DFT results

formula  symmetry  theory  maximum absolute site-projected moment within Ni spheres [Bohr magnetons]  maximum absolute site-projected moment within Ir spheres [Bohr magnetons]
NiIrTeO$_6$  P-31c  HSE06  1.75  0.51